{"formula": "VNbC2", "sg": "Imma", "xc": "PET-OMAD-S (machine-learned potential)", "volume of the conventional unit cell [Å³]": 318.7, "number of atoms in the cell": 32, "volume per atom [Å³]": 9.959}
{"formula": "Sc5InO9", "sg": "Cm", "xc": "SevenNet-0 (machine-learned potential)", "volume of the conventional unit cell [Å³]": 350.4, "number of formula units Z": 2}
{"formula": "ordered SnS1.25Se0.5Te0.25", "sg": "Cm", "xc": "DFT-PBE", "volume of the conventional unit cell (24 atoms) [Å³]": 638.9}
{"formula": "Ba3Ho2P4S16", "sg": "Pbcn", "xc": "r2SCANh", "volume of the conventional unit cell (100 atoms) [Å³]": 2520}
{"formula": "AgI3", "sg": "R-3m", "xc": "PET-OMat-S (machine-learned potential)", "volume of the conventional unit cell (hexagonal axes, Z = 3) [Å³]": 489.5}
{"formula": "LiPO3", "sg": "R3m", "xc": "rVV10", "volume of the conventional unit cell (hexagonal axes, 15 atoms) [Å³]": 223.5, "volume per atom [Å³]": 14.90}
{"formula": "UAl3", "sg": "Pm-3m", "xc": "DFT-PBE", "volume of the conventional unit cell (4 atoms) [Å³]": 78.00}
{"formula": "Pt2Cu2InSn", "sg": "I4mm", "xc": "DFT-HSE06", "volume of the conventional unit cell (12 atoms) [Å³]": 201.7}
{"formula": "gadolinium gallium garnet (Gd3Ga5O12)", "xc": "PBE0", "volume of the conventional unit cell (160 atoms) [Å³]": 1898, "volume per atom [Å³]": 11.86}
{"formula": "ordered W0.5Mo0.5Si2", "sg": "Cmmm", "xc": "DFT-PBEsol", "volume of the conventional unit cell (12 atoms) [Å³]": 159.8}
{"formula": "FeCoB", "sg": "Pbcm", "xc": "DFT-PBE", "volume of the conventional unit cell (Z = 4) [Å³]": 106.3}
{"formula": "AgPt3Cu2Al3", "sg": "Pmm2", "xc": "MACE-MPA-0 (machine-learned potential)", "volume of the conventional unit cell (9 atoms) [Å³]": 155.0}
{"formula": "CsCl-type LuCd", "xc": "DFT-r2SCAN", "volume of the conventional unit cell (Z = 1) [Å³]": 48.62}
{"formula": "MgCd2ZnTe4", "sg": "R3m", "xc": "WC", "volume of the conventional unit cell (hexagonal axes) [Å³]": 788.3, "number of formula units Z": 3}
{"formula": "PtZn2Cu4", "sg": "R3m", "xc": "DFT-PBEsol", "volume of the conventional unit cell (hexagonal axes, Z = 3) [Å³]": 267.0}
{"formula": "CaCdC2O6", "sg": "R-3", "xc": "LDA+U", "volume of the conventional unit cell (hexagonal axes, 30 atoms) [Å³]": 338.3}